Calculated properties

| Compound | Symmetry | System | Theory | Remark | Result |
|---|---|---|---|---|---|
| VP2S6 | P1 | - | r²SCAN+rVV10 | - | magnetization M 0.11 μB per atom |
| Rb2PbO3 | Pnma | Cr on Pb's site | DD-RSH-CAM | further charges may be stable | (+/0) thermodynamic transition level above the valence band edge 3.86 eV; (+/0) thermodynamic transition level below the conduction band edge 0.39 eV |
| KSn2Cl5 | I4/mcm | - | r²SCAN+rVV10 | - | F_vib(50 K) 21 meV/atom; F_vib(100 K) 14 meV/atom; F_vib(200 K) -14 meV/atom; F_vib(298 K) -54 meV/atom; F_vib(600 K) -218 meV/atom; F_vib(1000 K) -497 meV/atom |
| Co2RuAl3 | P4/mmm | - | DFT-r2SCAN | - | Im ε_inter at ħω = 0.5 eV 48; Im ε_inter at ħω = 0.75 eV 33; Im ε_inter at ħω = 1 eV 26; Im ε_inter at ħω = 1.25 eV 21; Im ε_inter at ħω = 1.5 eV 17; Im ε_inter at ħω = 2 eV 15 |
| La6CoHg2 | Amm2 | - | DFT-r2SCAN | - | atomic volume 29.9 Å3/atom |
| film of Pd(100) on Zr5Te4(110) | - | - | r²SCAN+rVV10 | - | work of separation 2.58 J m-2; minimum interfacial distance 2.47 Å; work function difference (Pd minus Zr5Te4) 1.60 eV |
| ordered Hg0.25Cd0.75Te | P-4m2 | Tm substitutional on Hg (Tm_Hg) | DFT-HSE06 | 4f levels left out | (+/0) thermodynamic transition level above the valence band edge 1.11 eV; (+/0) thermodynamic transition level below the conduction band edge 0.00 eV |
| Cs2LiScF6 | Fm-3m | - | DFT-r2SCAN | - | atomic volume 16.1 Å3/atom |
| Y2(SO4)3 | C2/c | - | DFT-r2SCAN | - | shortest S–O bond length 1.46 Å; shortest Y–O bond length 2.23 Å |
| Sc6IrO12 | R-3 | (0001) surface, terminated by 3 O, with 3 O and 3 Sc beneath | DFT-r2SCAN | - | O surface-atom displacement along the outward normal, referenced to the slab center -0.10 Å |
| Li3Nb6O11 | P-3m1 | - | DFT-r2SCAN | - | average Bader volume per Li atom 3.2 Å³; average Bader volume per Nb atom 11.5 Å³; average Bader volume per O atom 14.0 Å³ |
| Ho3InN | Pm-3m | - | r²SCAN, for the best-conducting or the mean polarisation | - | photon energy at which the interband ε2 reaches 1 for the best-conducting or the mean polarization 1.15 eV; lowest plasmon energy (best-conducting or mean polarization) 0.76 eV |